Ta2ZnC (P63/mmc, #194) | r2SCAN | ⟨q_Bader⟩(Ta): 1.33 e | ⟨q_Bader⟩(Zn): -0.61 e | ⟨q_Bader⟩(C): -2.05 e
Ba2AuIn4Ge3 (P-4m2, #115) | r2SCAN | ⟨q_Bader⟩(Ba): 1.30 e | ⟨q_Bader⟩(Au): -1.09 e | ⟨q_Bader⟩(In): 0.19 e | ⟨q_Bader⟩(Ge): -0.75 e
KNiPO4·H2O (Pmn21, #31) | r2SCAN+U | ⟨q_Bader⟩(K): 0.88 e | ⟨q_Bader⟩(Ni): 1.39 e | ⟨q_Bader⟩(H): 0.63 e | ⟨q_Bader⟩(P): 3.85 e | ⟨q_Bader⟩(O): -1.48 e
Sr3CuAu (C2/m, #12) | r2SCAN | ⟨q_Bader⟩(Sr): 1.06 e | ⟨q_Bader⟩(Cu): -1.25 e | ⟨q_Bader⟩(Au): -1.92 e
VFeAu (I4mm) | r2SCAN | ⟨q_Bader⟩(V): 1.03 e | ⟨q_Bader⟩(Fe): 0.06 e | ⟨q_Bader⟩(Au): -1.09 e
U2Ni3PtSi4 (P-4m2) | r2SCAN | ⟨q_Bader⟩(U): 1.61 e | ⟨q_Bader⟩(Ni): -0.72 e | ⟨q_Bader⟩(Pt): -1.71 e | ⟨q_Bader⟩(Si): 0.16 e
MgPd2Cu2 (C2/m) | r2SCAN | ⟨q_Bader⟩(Mg): 1.60 e | ⟨q_Bader⟩(Pd): -0.72 e | ⟨q_Bader⟩(Cu): -0.09 e
NiCu3 (Cmmm, #65) | r2SCAN | ⟨q_Bader⟩(Ni): -0.05 e | ⟨q_Bader⟩(Cu): 0.02 e
AgInSe2 (R-3m, #166) | r2SCAN | ⟨q_Bader⟩(Ag): 0.44 e | ⟨q_Bader⟩(In): 1.21 e | ⟨q_Bader⟩(Se): -0.83 e
Hf2ZrIn (P4/mmm, #123) | r2SCAN | ⟨q_Bader⟩(Hf): 0.37 e | ⟨q_Bader⟩(Zr): 0.61 e | ⟨q_Bader⟩(In): -1.34 e
CaPdAs (Pnma, #62) | r2SCAN | ⟨q_Bader⟩(Ca): 1.45 e | ⟨q_Bader⟩(Pd): -0.59 e | ⟨q_Bader⟩(As): -0.86 e
Ag3CrCl8 (C222, #21) | r2SCAN+U+rVV10 | ⟨q_Bader⟩(Ag): 0.79 e | ⟨q_Bader⟩(Cr): 1.67 e | ⟨q_Bader⟩(Cl): -0.50 e
Ba3Pd4In4 (I-43m, #217) | r2SCAN | ⟨q_Bader⟩(Ba): 1.19 e | ⟨q_Bader⟩(Pd): -0.81 e | ⟨q_Bader⟩(In): -0.08 e
Y2PdAs2 (P63mc, #186) | r2SCAN | ⟨q_Bader⟩(Y): 1.81 e | ⟨q_Bader⟩(Pd): -0.78 e | ⟨q_Bader⟩(As): -1.43 e
TiTaSe4 (P2/m, #10) | r2SCAN+rVV10 | ⟨q_Bader⟩(Ti): 1.66 e | ⟨q_Bader⟩(Ta): 1.80 e | ⟨q_Bader⟩(Se): -0.87 e
Ba3Sb2 (P-3m1, #164) | r2SCAN+rVV10 | ⟨q_Bader⟩(Ba): 1.26 e | ⟨q_Bader⟩(Sb): -1.89 e
Ca2MgIr3Si4 (P-4m2, #115) | r2SCAN | ⟨q_Bader⟩(Ca): 1.41 e | ⟨q_Bader⟩(Mg): 1.58 e | ⟨q_Bader⟩(Ir): -2.13 e | ⟨q_Bader⟩(Si): 0.50 e
BaYAgS3 (Cmcm, #63) | r2SCAN | ⟨q_Bader⟩(Ag): 0.22 e | ⟨q_Bader⟩(Ba): 1.51 e | ⟨q_Bader⟩(Y): 2.03 e | ⟨q_Bader⟩(S): -1.25 e
ErAgSi (P-62m, #189) | r2SCAN | ⟨q_Bader⟩(Er): 1.59 e | ⟨q_Bader⟩(Ag): -0.51 e | ⟨q_Bader⟩(Si): -1.08 e
CaCrO(AsO4) (C2/c, #15) | r2SCAN+U | ⟨q_Bader⟩(Ca): 1.64 e | ⟨q_Bader⟩(Cr): 1.92 e | ⟨q_Bader⟩(As): 2.81 e | ⟨q_Bader⟩(O): -1.27 e
Y4BiPTe2 (P2/m, #10) | r2SCAN+rVV10 | ⟨q_Bader⟩(Y): 1.71 e | ⟨q_Bader⟩(Bi): -1.77 e | ⟨q_Bader⟩(P): -2.14 e | ⟨q_Bader⟩(Te): -1.47 e
Chevrel phase YbMo6Se8 | r2SCAN | ⟨q_Bader⟩(Yb): 1.67 e | ⟨q_Bader⟩(Mo): 0.83 e | ⟨q_Bader⟩(Se): -0.83 e
Y4As2PSe (P2/m, #10) | r2SCAN | ⟨q_Bader⟩(Y): 1.81 e | ⟨q_Bader⟩(As): -1.89 e | ⟨q_Bader⟩(P): -1.96 e | ⟨q_Bader⟩(Se): -1.51 e
Sc5NpN6 (C2/m, #12) | r2SCAN | ⟨q_Bader⟩(Sc): 1.84 e | ⟨q_Bader⟩(Np): 1.98 e | ⟨q_Bader⟩(N): -1.86 e